compound, space group, method, layer exfoliation energy [meV/Å²], exfoliation energy without dispersion correction [meV/Å²]
Hf₄Bi₃Te, "Pmmn, orthorhombic", r²SCAN+rVV10, 31.0, 9.53